| Crystal | Symmetry | Theory | Result |
|---|---|---|---|
| LuScZnIn | I4/mmm, no. 139 | DFT-r2SCAN | unit-cell volume 343.4 Å³; number of atoms in the cell 16 |
| NaSmP2S6 | P21/c, no. 14 | vdW-DF3-opt2 | unit-cell volume 860.0 Å³; number of formula units Z 4 |
| CdZnO2 | P3m1, no. 156 | MACE-MPA-0 (machine-learned potential) | cell volume V 58.33 Å³; number of atoms in the cell 4 |
| InSbTe3 | P21/m, no. 11 | r2SCAN+rVV10 | conventional cell volume (10 atoms) 323.3 Å³ |